DFT results

At the r2SCAN+rVV10 level, BeCdAs4 (F222) shows a volume of 21.1 Å3/atom.
According to r²SCAN, La$_{2}$Co$_{2}$Sn (C2/c) has a modulus of the Co atomic spin moment with SO coupling of 1.59 Bohr magnetons.
At the r²SCAN level, Pd$_{5}$Bi$_{2}$ (C2/m) shows a C$_{46}$ of -3.7 GPa.
According to r2SCAN+rVV10, C$_{9}$H$_{8}$BrN$_{3}$O (P$\bar{1}$) has a Br NQCC (absolute value) of 551 MHz and a maximum bromine nuclear quadrupole resonance (NQR) frequency of 276 MHz.
At the r²SCAN level, Ta$_{2}$Mo$_{3}$ (I4/mmm) shows a mean density of states in a window of roughly ±0.4 eV centred on E$_{F}$ of 0.543 states/eV per atom.
According to r2SCAN with HSE06 band edges, a barium-on-strontium antisite defect (Ba$_{\mathrm{Sr}}$) in ordered Ba$_{0.25}$Sr$_{0.75}$O (Cmmm) (4f position, fractional coordinates 0.25, 0.25, 0.5, optimal growth conditions for forming this defect) has a defect formation energy at the valence band maximum (q = 0) of 0.17 eV.
At the HSE06 + spin-orbit coupling level, hole transport in PtIn$_{6}$Ge$_{2}$O$_{9}$ (Fm$\bar{3}$m) shows a Seebeck coefficient at 300 K and a carrier concentration of 1e+18 cm⁻³ of 700 μV K⁻¹, a Seebeck coefficient at 300 K and a carrier concentration of 1e+19 cm⁻³ of 502 μV K⁻¹, a Seebeck coefficient at 300 K and a carrier concentration of 1e+20 cm⁻³ of 308 μV K⁻¹ and a Seebeck coefficient at 300 K and a carrier concentration of 1e+21 cm⁻³ of 138 μV K⁻¹.
At the r²SCAN level, Gd2Ir3Al9 (Cmcm) (remark: metallic, and in good metals electrons carry most of the heat) shows a Pugh's ratio B/G of 1.54, a longitudinal wave speed c$_{L}$ of 5.67 km s⁻¹, a transverse elastic wave velocity v$_{t}$ of 3.34 km s⁻¹, an average sound velocity of 3.71 km s⁻¹, a Debye temp. of 432 K and a minimum lattice thermal conductivity of 1.1 W m-1 K-1.
According to HSE06 + spin-orbit coupling, electron carriers in KBiO$_{2}$ (C2/c) has a Seebeck coefficient at 900 K and a carrier concentration of 1e+18 cm⁻³ of -589 μV K⁻¹, a Seebeck coefficient at 900 K and a carrier concentration of 1e+19 cm⁻³ of -392 μV K⁻¹, a Seebeck coefficient at 900 K and a carrier concentration of 1e+20 cm⁻³ of -202 μV K⁻¹ and a Seebeck coefficient at 900 K and a carrier concentration of 1e+21 cm⁻³ of -66 μV K⁻¹.
At the r²SCAN level, MgZn$_{3}$Sb$_{3}$ (R$\bar{3}$) shows a 400–700 nm absorption cross section per volume of a sphere in water in the small-particle limit of 8.0 μm²/μm³ and a 700–1350 nm absorption cross section per volume of a sphere in water in the small-particle limit of 7.6 μm²/μm³.
At the r²SCAN level, Y$_{2}$Rh$_{5}$B$_{2}$Sb (P4/mbm) shows a CIELAB lightness of 74, an a* value of 0.00, a CIE 1976 b* coordinate of 0.00 and a CIELAB chroma C* of 0.00.
According to r²SCAN, Ca$_{2}$ScAu$_{4}$Ga$_{3}$ (P$\bar{4}$m2) has a bare conduction-electron plasma energy E$_{p}$ of 4.04 eV, a minimum Drude plasma frequency over polarization directions of 3.08 eV, an energy of the lowest plasmon mode of 11.42 eV, a localised surface plasmon Q factor (−ε$_{1}$/ε$_{2}$) for 633 nm light of 0.59, a solar absorptance of an opaque sample of 35 % and a visible light transmittance of a 10 nm film of 30 %.